the palladium silver telluride Pd14AgTe (Amm2) was studied in DFT-r2SCAN, where its magnetization equals 0.11 T and its spin polarization at the Fermi level equals -29 %.